Simulation summary

crystal	symmetry	case	method	theoretical band gap [eV]
Sc2RuIn	P4/mmm	-	hybrid DFT (HSE06)	0.0
Ba6Ti5S15F	C2221	-	hybrid DFT (HSE06)	1.0
HfZrSe2Te2	P-3m1	(0001)-plane biaxial strain: +1%	HSE12	0.0
C20H18N4NiO6	P-1	-	hybrid DFT (HSE06)	4.4
Sr2CuF6	I4/mmm	-	r2SCAN+U	2.3
HfZrMo4O16	C2/m	+1% uniaxial strain along [100]	hybrid DFT (HSE06)	4.2
CdSn2As2	R-3m	-	HSE06 with spin-orbit coupling	0.0
TiVSiC	P-6m2	-	DFT (r2SCAN)	0.0